At the DFT-HSE06 level, monoclinic Na4Li5(BO3)3 (space group C2/c) shows a calculated min. direct gap of 5.82 eV and a calculated band gap including spin-orbit coupling of 5.80 eV.